Within r²SCAN+rVV10, Nb4C2PS2 [R3m] is found to have a unit-cell volume (hexagonal axes, 27 atoms) of 403.6 Å³.